compound & symmetry & case & method & result \\
\hline
α-Sr3(PO4)2 & R-3m & interstitial H & r2SCAN with HSE06 band edges & (-/+) CTL above the VBM 4.79 eV; (-/+) CTL below the CBM 2.65 eV \\
NaCu$_2$SbS$_4$ & I$\bar{4}$2m, #121 & - & N12 & average volume per atom 21 Å3/atom \\
HfCr2 & P63/mmc & - & DFT-r2SCAN & orbital-resolved DOS at E$_F$ for Hf 5d (eV⁻¹ per Hf atom) 0.29; orbital-resolved DOS at E$_F$ for Cr 3d (eV⁻¹ per Cr atom) 0.61 \\
PaNpO$_4$ & R$\bar{3}$m, #166 & - & DFT-r2SCAN & magnetic moment 0.0 μB per atom \\
YBi$_2$ScO$_6$ & R3, #146 & - & DFT-HSE06 & electronic dielectric constant 4.86; refraction index 2.20; birefringence Δn 0.043; sub-bandgap reflectance 0.141; clamped-ion polarisability 19.9 Å³ per formula unit \\
K$_2$NaZnB$_5$O$_{10}$ & C2/c, #15 & - & DFT-r2SCAN & mean net atomic charge of K from Bader analysis 0.88 e; mean net atomic charge of Na from Bader analysis 0.90 e; mean net atomic charge of Zn from Bader analysis 1.35 e; mean net atomic charge of B from Bader analysis 2.41 e; mean net atomic charge of O from Bader analysis -1.61 e \\
Rh$_2$Ga$_2$Ge & P$\bar{3}$m1, #164 & neutral missing germanium atom, 30-atom cell & PBEsol+DMFT & largest lasting magnetic moment of any d shell in the paramagnetic regime 0.057 Bohr magnetons; max. d-shell μ$_{inst}$ 1.173 Bohr magnetons \\
Mg8InGa5 & I-4 & - & DFT-r2SCAN & indium electric field gradient (V$_{zz}$) 9.35 ×10²¹ V/m²; (V$_{xx}$ − V$_{yy}$)/V$_{zz}$ at the In site 0.00; modulus of the indium nuclear quadrupole coupling e²Qq/h 175 MHz; highest-frequency In NQR line 29.1 MHz \\